Calculated properties

trigonal Ga₅AlAs₃Sb₃ in P3m1, trigonal by HSE06 hybrid DFT => theoretical gap between filled and empty levels 0.145 eV
orthorhombic CrFCl₂ in Immm, orthorhombic, chlorine-site selenium (Se_Cl), 1 out of 16 by DFT-LDA => theoretical gap between filled and empty levels 0.364 eV